Crystal & Space group & System & Functional & net cell magnetic moment change ΔM for one added Co atom [Bohr magnetons] \\
\hline
Hf2B3 & Cmcm & interstitial Co & r²SCAN & 0.00 \\